Compound, Symmetry, Case, Theory, Remark, Result
YMg4Cu2, P42/mnm, -, r²SCAN, -, Vzz at the Y nucleus 5.79 ×10²¹ V/m²; Y-site field-gradient asymmetry parameter 0.32; Vzz at the Mg nucleus -0.86 ×10²¹ V/m²; Mg-site field-gradient asymmetry parameter 0.16; modulus of the magnesium nuclear quadrupole coupling e²Qq/h 4.14 MHz; position of the highest-frequency peak in the magnesium NQR spectrum 1.24 MHz
MnFe6Ge6, "Immm, No. 71", -, r²SCAN, -, density of electronic states at εF 0.40 per eV per atom
TaMoC, P4/nmm, -, r²SCAN, -, ΔEf -0.47 eV per atom
PbBrI, "R-3m, No. 166", ε_biax = -2% in the (0001) plane, rVV10, -, lowest zone-center optical phonon frequency (negative if imaginary) 18.01 1/cm
Sr2PtAgSn2, Pmc21, -, r²SCAN, -, total magnetic moment per atom 0.00 μB per atom
NiCu3, "R-3m, No. 166", -, r²SCAN, -, magnetization 0.094 T; electron spin polarisation at εF -20 %
C16H13N3O5S, "P-1, No. 2", -, HSE, -, calculated E_gap 3.20 eV
AmPN3, "C2221, No. 20", -, HSE, -, calculated Eg (direct) 1.19 eV
Gd4Zr3O12, P-1, -, r²SCAN, -, O 2p orbital occupancy per atom 4.9; O 2p-band center vs. VBM (occupied states) -1.94 eV
TiAt2, "P-3m1, No. 164", 300 K, r2SCAN+rVV10, -, "κ_lat (a axis) 4.1 W/mK; κph ∥ b 4.1 W/mK; κL,c 0.76 W/mK"
Pd3Pt2, "I4/mmm, No. 139", -, r²SCAN, -, Drude plasma frequency 6.79 eV; Fermi velocity vF (rms) 4.28 ×10⁵ m/s; figure of merit ρ0λ 5.73 ×10⁻¹⁶ Ω m²; plasma frequency along the direction where it is lowest 6.33 eV; largest principal plasma frequency 7.01 eV; resistivity × MFP along the best axis 5.35 ×10⁻¹⁶ Ω m²
InNi2Si2, "I4/mmm, No. 139", -, TM, -, density of states N(E) averaged over approximately EF ± 0.2 eV 0.487 states/eV per atom
CePdSn, "Pnma, No. 62", -, r²SCAN, -, absorptive part of the interband relative permittivity at 3 eV 9.8; absorptive part of the interband relative permittivity at 5 eV 9.2
PaMnH6, R-3m, -, r²SCAN, -, mn* parallel to the (001) plane 4.5 m_0; effective electron mass in the c direction 3.7 m_0
Sc4BiSe2, "Cmcm, No. 63", -, r²SCAN, -, stiffness coefficient c44 28.8 GPa; stiffness coefficient c55 37.8 GPa; stiffness coefficient c66 57.3 GPa
amorphous Al2O3, -, "Fe on Al's site, mean over sites", HSE, this method failed its lab check; a learned potential made the glass; often metastable, (2−/−) defect level above the top of the valence band 5.87 eV; (2−/−) defect level below the bottom of the conduction band -0.41 eV
Nb3Mo5, "Im-3m, No. 229", -, r²SCAN, -, absorptive part of the interband relative permittivity at 3 eV 19; absorptive part of the interband relative permittivity at 5 eV 21
(101)-oriented Ta4CoSi surface, "P4/mcc, No. 124", film thickness 5.8 Å, r²SCAN, -, density of states N(E) averaged over approximately EF ± 0.2 eV 0.844 states/eV per atom
Ti2NbGe2Si4, C222, -, rVV10, -, ΔEf -0.34 eV per atom
EuIr4B4, "P42/n, No. 86", -, r²SCAN, "metallic, and in good metals electrons carry most of the heat", ratio of bulk modulus to shear modulus 2.91; longitudinal sound velocity 5.00 km s⁻¹; sound velocity vT (shear mode) 2.43 km s⁻¹; Debye velocity 2.73 km s⁻¹; Debye temp. 346 K; minimal lattice thermal conductivity (k_min) 1.0 W/mK
Cs4SrH6, R-3c, -, r2SCAN+rVV10, -, distance between the nearest strontium and hydrogen atoms 2.47 Å; distance between the nearest cesium and hydrogen atoms 3.03 Å
CaTi11B24, R-3m, (01-11) surface, r²SCAN, -, surface energy σ 3.23 J m⁻²
VZr on amorphous HfO2, -, -, r2SCAN with HSE06 band edges, a learned potential made the glass; doubtful, p-type Schottky barrier height 4.372 eV
lanthanum yttrium oxide, "Ibca, No. 73", -, r²SCAN, the crystal is unstable, energy liberated by reaction with solid Al 0.54 eV per Al atom
InAsSe3, "Cmc21, No. 36", "interstitial As (As_i), growth conditions most conducive to defect formation", r2SCAN+rVV10 with HSE06 band edges, further charges may be stable, formation energy with the Fermi level at midgap 1.29 eV
MgCd5S6, "C222, No. 21", -, GGA-PBEsol, -, K0 61 GPa
chromium uranate, "Pbcn, No. 60", -, r2SCAN+U, -, mean phonon frequency ⟨ω⟩ for Cr atoms 318 1/cm; mean phonon frequency ⟨ω⟩ for U atoms 144 1/cm; mean phonon frequency ⟨ω⟩ for O atoms 412 1/cm
GdPdSbO6, "P312, No. 149", -, r²SCAN, -, mn* parallel to the (001) plane 2.1 m_0; effective electron mass in the c direction 3.9 m_0
V6PtSi, "Pm-3, No. 200", -, r²SCAN, -, ΔEf -0.48 eV per atom
CuSc2O, R3m, -1.5% biaxial strain in the (0001) plane, r²SCAN, -, lowest zone-center optical phonon frequency (negative if imaginary) 144.7 1/cm
silver tetrachloroaurate, "C2/m, No. 12", -, HSE06+D3, -, calculated min. direct gap 2.237 eV
(100)-oriented In5N2P2Sb surface, "I-4m2, No. 119", film thickness 7.8 Å, GGA-PBEsol, -, WF 4.18 eV